DFT results

When unstrained SiC (4H, P63mc) is measured, the band gap is 3.26 eV (300 K). At the DFT (LDA) level, SiC (space group P-6m2) (uniaxially strained by -2% along [0001]) (remark: doubtful: the k-points may have missed a band edge, or a crossing of bands) shows a calculated bandgap of 1.3 eV.

According to r²SCAN+rVV10, Al0.5Si0.5OxNy glass (N/(N+O) = 0.19) (remark: a learned potential made the glass) has a density ρ of 2.85 g/cc.